{"compound": "YO(OH)", "space_group": "P21/m", "method": "r2SCAN", "O–H nearest-neighbor distance [Å]": 0.96, "Y–O nearest-neighbor distance [Å]": 2.27}
{"compound": "tellurohauchecornite (Ni9BiTeS8)", "method": "r2SCAN", "Ni–S nearest-neighbor distance [Å]": 2.25, "Ni–Te nearest-neighbor distance [Å]": 2.70, "Bi–Ni nearest-neighbor distance [Å]": 2.71}
{"compound": "Ru2Ba6ON6", "space_group": "R-3", "method": "r2SCAN", "Ru–N nearest-neighbor distance [Å]": 1.82, "Ba–O nearest-neighbor distance [Å]": 2.69}
{"compound": "Mo4V8Ga3S24", "space_group": "P1", "method": "r2SCAN", "V–S nearest-neighbor distance [Å]": 2.27, "Ga–S nearest-neighbor distance [Å]": 2.28, "Mo–S nearest-neighbor distance [Å]": 2.32}
{"compound": "Mg2Ra3Sb4", "space_group": "C2/m", "method": "r2SCAN+rVV10", "NN Sb–Sb separation [Å]": 2.85, "Mg–Sb nearest-neighbor distance [Å]": 2.87, "Ra–Sb nearest-neighbor distance [Å]": 3.54}
{"compound": "Ta2Ti4C3P3", "space_group": "C2/c", "method": "r2SCAN", "Ti–C nearest-neighbor distance [Å]": 2.17, "Ta–C nearest-neighbor distance [Å]": 2.18, "Ti–P nearest-neighbor distance [Å]": 2.49}
{"compound": "Ba5Dy8Zn4O21", "space_group": "I4/m", "method": "r2SCAN", "Zn–O nearest-neighbor distance [Å]": 1.97, "Dy–O nearest-neighbor distance [Å]": 2.28, "Ba–O nearest-neighbor distance [Å]": 2.65}
{"compound": "NaPd3Ge2", "space_group": "Imma", "method": "r2SCAN", "Pd–Ge nearest-neighbor distance [Å]": 2.47, "Na–Pd nearest-neighbor distance [Å]": 3.15}
{"compound": "CuK2Cs3P2", "space_group": "R-3m", "method": "r2SCAN+rVV10", "Cu–P nearest-neighbor distance [Å]": 2.23, "K–P nearest-neighbor distance [Å]": 3.32, "Cs–Cu nearest-neighbor distance [Å]": 3.46, "Cs–K nearest-neighbor distance [Å]": 3.61}
{"compound": "Cu3GeSe4", "space_group": "I-42m", "method": "r2SCAN", "Cu–Se nearest-neighbor distance [Å]": 2.38, "Ge–Se nearest-neighbor distance [Å]": 2.41}
{"compound": "MgCa2Sr", "space_group": "P4/mmm", "method": "r2SCAN", "Ca–Mg nearest-neighbor distance [Å]": 3.46, "NN Sr–Sr separation [Å]": 4.03}
{"compound": "MoV4", "space_group": "R-3m", "method": "r2SCAN", "V–Mo nearest-neighbor distance [Å]": 2.57, "NN V–V separation [Å]": 2.57}
{"compound": "PtRuCa2N", "space_group": "P4/mmm", "method": "r2SCAN", "Ru–N nearest-neighbor distance [Å]": 1.88, "Ca–N nearest-neighbor distance [Å]": 2.44, "Ca–Pt nearest-neighbor distance [Å]": 3.08}
{"compound": "ZrTaZn6", "space_group": "P4/mmm", "method": "r2SCAN", "Ta–Zn nearest-neighbor distance [Å]": 2.75, "NN Zn–Zn separation [Å]": 2.75, "Zr–Zn nearest-neighbor distance [Å]": 2.80}
{"compound": "SnPt2Sr2", "space_group": "Immm", "method": "r2SCAN", "NN Pt–Pt separation [Å]": 2.73, "Pt–Sn nearest-neighbor distance [Å]": 2.75, "Sr–Pt nearest-neighbor distance [Å]": 3.25}
{"compound": "Pd5ZrCa4", "space_group": "P4/mmm", "method": "r2SCAN", "Zr–Pd nearest-neighbor distance [Å]": 2.82, "Ca–Pd nearest-neighbor distance [Å]": 3.01}
{"compound": "UDy3Rb3S8", "space_group": "R-3m", "method": "r2SCAN+rVV10", "U–S nearest-neighbor distance [Å]": 2.72, "Dy–S nearest-neighbor distance [Å]": 2.74, "Rb–S nearest-neighbor distance [Å]": 3.32}
{"compound": "KNa3Ag2Sb2", "space_group": "Pm", "method": "r2SCAN+rVV10", "Ag–Sb nearest-neighbor distance [Å]": 2.70, "Na–Sb nearest-neighbor distance [Å]": 3.16, "NN Na–Na separation [Å]": 3.32, "K–Na nearest-neighbor distance [Å]": 3.41}
{"compound": "NbCo4Ni", "space_group": "F-43m", "method": "r2SCAN", "NN Co–Co separation [Å]": 2.33, "Co–Ni nearest-neighbor distance [Å]": 2.74, "Nb–Co nearest-neighbor distance [Å]": 2.74}
{"compound": "Zn5Rh2Ca5", "space_group": "C2/m", "method": "r2SCAN", "Rh–Zn nearest-neighbor distance [Å]": 2.47, "NN Zn–Zn separation [Å]": 2.72, "Ca–Zn nearest-neighbor distance [Å]": 2.99, "Ca–Rh nearest-neighbor distance [Å]": 3.00}
{"compound": "SnGe3S4", "space_group": "Pm", "method": "r2SCAN+rVV10", "Ge–S nearest-neighbor distance [Å]": 2.41, "Sn–S nearest-neighbor distance [Å]": 2.60}
{"compound": "KLaUS4", "space_group": "Imma", "method": "r2SCAN+rVV10", "U–S nearest-neighbor distance [Å]": 2.69, "La–S nearest-neighbor distance [Å]": 2.89, "K–S nearest-neighbor distance [Å]": 2.98}
{"compound": "CuKCsCl4", "space_group": "P21/m", "method": "r2SCAN+U+rVV10", "Cu–Cl nearest-neighbor distance [Å]": 2.23, "K–Cl nearest-neighbor distance [Å]": 3.09, "Cs–Cl nearest-neighbor distance [Å]": 3.42}
{"compound": "V2CrRb3O8", "space_group": "P-3m1", "method": "r2SCAN+U", "V–O nearest-neighbor distance [Å]": 1.66, "Cr–O nearest-neighbor distance [Å]": 2.00, "Rb–O nearest-neighbor distance [Å]": 2.74}
{"compound": "Au8Nb", "space_group": "I4/mmm", "method": "r2SCAN", "Nb–Au nearest-neighbor distance [Å]": 2.85, "NN Au–Au separation [Å]": 2.86}
{"compound": "In2Pd6B", "space_group": "P4/mmm", "method": "r2SCAN", "Pd–B nearest-neighbor distance [Å]": 2.02, "Pd–In nearest-neighbor distance [Å]": 2.80}
{"compound": "HfSbH", "space_group": "P-6m2", "method": "r2SCAN", "Hf–H nearest-neighbor distance [Å]": 2.17, "Hf–Sb nearest-neighbor distance [Å]": 2.92}
{"compound": "Cr3Cu2SbS8", "space_group": "R-3m", "method": "r2SCAN", "Cu–S nearest-neighbor distance [Å]": 2.27, "Cr–S nearest-neighbor distance [Å]": 2.41, "Sb–S nearest-neighbor distance [Å]": 2.53}
{"compound": "AlMo2Ti3", "space_group": "P4/mmm", "method": "r2SCAN", "Ti–Mo nearest-neighbor distance [Å]": 2.66, "Ti–Al nearest-neighbor distance [Å]": 2.82}
{"compound": "Au2YSrGe2", "space_group": "P-3m1", "method": "r2SCAN", "Au–Ge nearest-neighbor distance [Å]": 2.53, "Y–Au nearest-neighbor distance [Å]": 3.16, "Sr–Ge nearest-neighbor distance [Å]": 3.40}
{"compound": "MgPt2Au", "space_group": "P4/mmm", "method": "r2SCAN", "Mg–Pt nearest-neighbor distance [Å]": 2.82, "Pt–Au nearest-neighbor distance [Å]": 2.82}
{"compound": "Mn5V6Si", "space_group": "Immm", "method": "r2SCAN", "V–Mn nearest-neighbor distance [Å]": 2.57, "V–Si nearest-neighbor distance [Å]": 2.60}